compound & space group & method & result \\
\hline
KNa$_3$Pt$_2$H$_4$ & P$\bar{4}$m2 & PET-OMAD-S (machine-learned potential) & unit cell volume (10 atoms) 184.2 Å³ \\
Hg$_2$CdSe$_2$S & P3m1 & r2SCAN+rVV10 & unit cell volume (6 atoms) 165.8 Å³ \\
In$_5$GaN$_4$As$_2$ & P31m & PBEsol & unit cell volume (12 atoms) 219.0 Å³ \\
Sc$_3$GeS$_2$ & P$\bar{3}$m1 & r²SCAN & unit cell volume (6 atoms) 113.7 Å³ \\
LuCuS2 & P3m1 & HSE06+D3 & unit cell volume 75.84 Å³; number of formula units Z 1 \\
Na$_8$SeS$_3$ & Pm$\bar{3}$m & PBE & unit cell volume 292.8 Å³; number of formula units Z 1 \\
MgSnN$_2$ (magnesium tin nitride) & P3m1 & PBE & unit cell volume (4 atoms) 57.77 Å³ \\
Zr$_5$In & Cmmm & r²SCAN & unit cell volume 273.2 Å³; number of atoms in the cell 12 \\
rutile-type cobalt(II) fluoride & - & r2SCAN+rVV10 & unit cell volume (6 atoms) 68.52 Å³ \\
CsGeF$_3$ & R3c & PBEsol & unit cell volume (hexagonal axes, Z = 6) 639.7 Å³ \\
Ti$_3$Mo$_5$ & Amm2 & PET-OMat-S (machine-learned potential) & unit cell volume (16 atoms) 254.9 Å³ \\
Ru$_4$PbSi$_3$ & R3 & BLYP & unit cell volume (hexagonal axes, Z = 3) 392.0 Å³ \\
ReO$_3$ (rhenium trioxide) & Pmmm & PBEsol & unit cell volume 275.6 Å³; number of formula units Z 5 \\
CuHg$_2$Cl$_2$ & P$\bar{4}$m2 & optB86b-vdW & unit cell volume 126.5 Å³; number of atoms in the cell 5; volume per atom 25.31 Å³ \\
Hg2STe & R-3m & LDA & unit cell volume (hexagonal axes) 275.9 Å³; number of formula units Z 3; volume per atom 22.99 Å³ \\
InNaO & P4/mmm & PW91 & unit cell volume 53.03 Å³; number of atoms in the cell 3; volume per atom 17.68 Å³ \\